First-principles data

| compound | symmetry | functional | Re εr at 633 nm wavelength | imaginary part of the dielectric constant at a wavelength of 633 nm |
|---|---|---|---|---|
| FeBe5 | F-43m, No. 216 | r2SCAN meta-GGA | 2.1 | 17 |
| Ta5Mn | C2/m, No. 12 | r2SCAN meta-GGA | 0.24 | 25 |
| La2RhIn | Pnma | r2SCAN meta-GGA | 1.9 | 16 |
| Nb3Mo4 | I4/mmm, No. 139 | r2SCAN meta-GGA | -3.0 | 28 |
| Ta3AlN | Cmcm, No. 63 | r2SCAN meta-GGA | 1.9 | 25 |
| LaAuZn2In | I-4m2, No. 119 | r2SCAN meta-GGA | -4.0 | 17 |
| LaAuInGa | F-43m, No. 216 | r2SCAN meta-GGA | -14 | 16 |
| Ta8W2Ru | C2/m, No. 12 | r2SCAN meta-GGA | -2.3 | 27 |
| Y2MgCu4Ga3 | P-4m2, No. 115 | r2SCAN meta-GGA | -9.8 | 7.0 |
| RaTeSe2 | Pm, No. 6 | r²SCAN+rVV10 | 2.1 | 5.2 |
| SrNi2P2 | I4/mmm, No. 139 | r2SCAN meta-GGA | -3.0 | 4.8 |
| ordered BaZn2In0.5Al1.5 | P-4m2, No. 115 | r2SCAN meta-GGA | -2.5 | 20 |
| Zr2RhAu3 | P4mm, No. 99 | r2SCAN meta-GGA | 15 | 19 |
| NbFe4Ni | F-43m, No. 216 | r2SCAN meta-GGA | -3.0 | 30 |
| Ti4NbRu5 | P4/mmm, No. 123 | r2SCAN meta-GGA | 22 | 34 |
| Ce3Ni2Sn7 | Cmmm, No. 65 | r2SCAN meta-GGA | -0.60 | 23 |
| LaYCu4 | Immm, No. 71 | r2SCAN meta-GGA | -13 | 8.0 |
| La2Ni5Cu5 | Pmmm, No. 47 | r2SCAN meta-GGA | -7.9 | 20 |
| YRu2AlC | Cmcm, No. 63 | r2SCAN meta-GGA | -0.11 | 19 |
| Pt7ZnSi2 | I4/mmm | r2SCAN meta-GGA | -5.4 | 28 |